{"formula": "BaYCuSe3 (barium yttrium copper selenide)", "sg": "Cmcm, no. 63", "case": "-1% (001) biaxial strain", "xc": "PBEsol", "total energy per atom referenced to zero strain [meV atom⁻¹]": 1.822, "average in-plane normal stress (+ tensile, − compressive) [GPa]": -1.200}
{"formula": "roquesite (CuInS2)", "case": "+3% (001) biaxial strain", "xc": "LDA", "total energy per atom referenced to zero strain [meV atom⁻¹]": 8.447, "average in-plane normal stress (+ tensile, − compressive) [GPa]": 2.200}
{"formula": "ordered LiTaSe0.5S1.5", "sg": "P3m1, no. 156", "case": "uniaxial ε_[1-100] = +1.5%, ε⊥ = 0", "xc": "PBEsol", "total energy per atom referenced to zero strain [meV atom⁻¹]": 2.208, "uniaxial normal stress (compression negative) [GPa]": 2.938}
{"formula": "B3N2P", "sg": "I-4m2", "case": "-1.6% uniaxial strain along [110]", "xc": "PBEsol", "total energy per atom referenced to zero strain [meV atom⁻¹]": 3.030, "uniaxial normal stress (compression negative) [GPa]": -7.834}
{"formula": "ordered HgSn0.5Si0.5As2", "sg": "I-4, no. 82", "case": "-1% (001) biaxial strain", "xc": "SG4", "total energy per atom referenced to zero strain [meV atom⁻¹]": 1.177, "average in-plane normal stress (+ tensile, − compressive) [GPa]": -0.705}
{"formula": "NaAlAsH", "sg": "P63mc", "case": "-1% uniaxial strain along [11-20]", "xc": "r2SCAN", "total energy per atom referenced to zero strain [meV atom⁻¹]": 0.551, "uniaxial normal stress (compression negative) [GPa]": -0.957}
{"formula": "TiO2 (titanium oxide)", "sg": "Pna2_1, no. 33", "case": "+2% axial strain in the [010] direction", "xc": "Buckingham (force field)", "total energy per atom referenced to zero strain [meV atom⁻¹]": 0.492, "uniaxial normal stress (compression negative) [GPa]": 0.316}
{"formula": "Mg6SSe2Te3", "sg": "Pm, no. 6", "case": "-2.4% (100) biaxial strain", "xc": "PET-OMAD-S (machine-learned potential)", "total energy per atom referenced to zero strain [meV atom⁻¹]": 6.004, "average in-plane normal stress (+ tensile, − compressive) [GPa]": -1.390}
{"formula": "Sr2CaPbTe4 (strontium calcium lead telluride)", "sg": "P2/m, no. 10", "case": "+0.5% axial strain in the [001] direction", "xc": "BEEF-vdW", "total energy per atom referenced to zero strain [meV atom⁻¹]": 0.122, "uniaxial normal stress (compression negative) [GPa]": 0.216}
{"formula": "CaCePd2As2", "sg": "Pmma", "case": "-2.4% uniaxial strain along [001]", "xc": "PET-OMat-S (machine-learned potential)", "total energy per atom referenced to zero strain [meV atom⁻¹]": 3.937, "uniaxial normal stress (compression negative) [GPa]": -2.507}
{"formula": "Au8Ag3 intermetallic", "sg": "C2/m, no. 12", "case": "-1.5% (001) biaxial strain", "xc": "EAM (force field)", "total energy per atom referenced to zero strain [meV atom⁻¹]": 3.198, "average in-plane normal stress (+ tensile, − compressive) [GPa]": -2.081}
{"formula": "TiMoCo3Pt3 intermetallic", "sg": "P-4m2, no. 115", "case": "-0.75% (001) biaxial strain", "xc": "PET-OMat-S (machine-learned potential)", "total energy per atom referenced to zero strain [meV atom⁻¹]": 1.436, "average in-plane normal stress (+ tensile, − compressive) [GPa]": -2.254}
{"formula": "ε-InSe", "sg": "P-6m2, no. 187", "case": "+1.2% (0001) biaxial strain", "xc": "rev-vdW-DF2", "total energy per atom referenced to zero strain [meV atom⁻¹]": 1.657, "average in-plane normal stress (+ tensile, − compressive) [GPa]": 0.702}
{"formula": "Hf2Zr2S3Se5", "sg": "P3m1", "case": "+1.5% biaxial strain in the (0001) plane", "xc": "rev-vdW-DF2", "total energy per atom referenced to zero strain [meV atom⁻¹]": 4.909, "average in-plane normal stress (+ tensile, − compressive) [GPa]": 2.143}
{"formula": "V2PdCu intermetallic", "sg": "P4/mmm, no. 123", "case": "[001], [110] shear strain component = +1.5%", "xc": "PET-OMat-S (machine-learned potential)", "total energy per atom referenced to zero strain [meV atom⁻¹]": 0.982, "shearing stress [GPa]": 1.581}
{"formula": "ordered ZnS0.6Te0.4", "sg": "C2, no. 5", "case": "-3% axial strain in the [010] direction", "xc": "PBEsol", "total energy per atom referenced to zero strain [meV atom⁻¹]": 3.103, "uniaxial normal stress (compression negative) [GPa]": -1.430}
{"formula": "FePd8Cu2 intermetallic", "sg": "C2/m, no. 12", "case": "(001)-plane biaxial strain: +2%, cell clamped out of plane", "xc": "PBEsol", "remark": "doubtful", "total energy per atom referenced to zero strain [meV atom⁻¹]": 14.23}
{"formula": "ordered Sc0.75Al0.25N", "sg": "Pm-3m, no. 221", "case": "-2.25% axial strain in the [001] direction", "xc": "PBEsol", "total energy per atom referenced to zero strain [meV atom⁻¹]": 6.944, "uniaxial normal stress (compression negative) [GPa]": -9.493}
{"formula": "Zn3SeTe2", "sg": "C222, no. 21", "case": "+1.5% (001) biaxial strain", "xc": "PBEsol", "total energy per atom referenced to zero strain [meV atom⁻¹]": 2.568, "average in-plane normal stress (+ tensile, − compressive) [GPa]": 1.341, "hole eff. mass (directional harmonic avg.) [m_0]": 0.308}
{"formula": "HfO2 (hafnium oxide)", "sg": "P4_2/nmc, no. 137", "case": "+1.2% (100) biaxial strain", "xc": "rev-vdW-DF2", "total energy per atom referenced to zero strain [meV atom⁻¹]": 2.411, "average in-plane normal stress (+ tensile, − compressive) [GPa]": 3.334}
{"formula": "ordered In0.5Ga0.25Al0.25P", "sg": "Cm, no. 8", "case": "-2.4% (100) biaxial strain", "xc": "PET-OMat-S (machine-learned potential)", "total energy per atom referenced to zero strain [meV atom⁻¹]": 13.11, "average in-plane normal stress (+ tensile, − compressive) [GPa]": -3.812}
{"formula": "LaAlS3 (lanthanum aluminum sulfide)", "sg": "R-3c, no. 167", "case": "+1.5% axial strain in the [1-100] direction", "xc": "PBEsol", "total energy per atom referenced to zero strain [meV atom⁻¹]": 1.124, "uniaxial normal stress (compression negative) [GPa]": 1.220}
{"formula": "Ga4Al2P3As3", "sg": "Pm, no. 6", "case": "+3.6% axial strain in the [100] direction", "xc": "GFN1-xTB (tight binding)", "total energy per atom referenced to zero strain [meV atom⁻¹]": 7.862, "uniaxial normal stress (compression negative) [GPa]": 3.131}
{"formula": "K2BeGeTe4", "sg": "I-4, no. 82", "case": "+3% (001) biaxial strain", "xc": "rSCAN", "total energy per atom referenced to zero strain [meV atom⁻¹]": 8.126, "average in-plane normal stress (+ tensile, − compressive) [GPa]": 1.276}
{"formula": "ordered Ga0.6Al0.4As0.6P0.4", "sg": "Cm, no. 8", "case": "[001], [010] shear strain component = +0.75%", "xc": "MACE-MPA-0 (machine-learned potential)", "total energy per atom referenced to zero strain [meV atom⁻¹]": 0.205, "shearing stress [GPa]": 0.392}
{"formula": "ordered Mg0.25Cd0.25Zn0.5O", "sg": "R3m, no. 160", "case": "uniaxial ε_[0001] = +2%, ε⊥ = 0", "xc": "r2SCAN", "total energy per atom referenced to zero strain [meV atom⁻¹]": 3.612, "uniaxial normal stress (compression negative) [GPa]": 4.623}
{"formula": "ordered Y3Sc0.5In0.5N4", "sg": "C2/m, no. 12", "case": "+2% (001) biaxial strain", "xc": "r2SCAN", "total energy per atom referenced to zero strain [meV atom⁻¹]": 12.41, "average in-plane normal stress (+ tensile, − compressive) [GPa]": 7.075}
{"formula": "Co4NiCu5 intermetallic", "sg": "Cm, no. 8", "case": "-1.2% (100) biaxial strain", "xc": "PET-OMat-S (machine-learned potential)", "total energy per atom referenced to zero strain [meV atom⁻¹]": 2.960, "average in-plane normal stress (+ tensile, − compressive) [GPa]": -3.492}
{"formula": "AsSeCl", "sg": "P3m1, no. 156", "case": "+1.5% (0001) biaxial strain", "xc": "LDA", "total energy per atom referenced to zero strain [meV atom⁻¹]": 3.215, "average in-plane normal stress (+ tensile, − compressive) [GPa]": 1.541}
{"formula": "ordered Si0.5Ge0.5", "sg": "P-6m2, no. 187", "case": "[0001], [11-20] shear strain component = +3.6%", "xc": "SCAN+rVV10", "total energy per atom referenced to zero strain [meV atom⁻¹]": 4.502, "shearing stress [GPa]": 1.950}
{"formula": "Ag2CdSiSSe3", "sg": "Cm, no. 8", "case": "+1% (001) biaxial strain", "xc": "r2SCAN", "total energy per atom referenced to zero strain [meV atom⁻¹]": 0.798, "average in-plane normal stress (+ tensile, − compressive) [GPa]": 0.514}
{"formula": "SrTi3O7 (strontium titanium oxide)", "sg": "P2_1/m, no. 11", "case": "+1% axial strain in the [100] direction", "xc": "rigid-ion Morse (force field)", "total energy per atom referenced to zero strain [meV atom⁻¹]": 0.516, "uniaxial normal stress (compression negative) [GPa]": 1.320}